DFT results

crystal	symmetry	theory	lowest q = 0 optical phonon frequency ν_opt (minus sign if imaginary) [1/cm]
CsCuF5	Immm	r2SCAN	66.26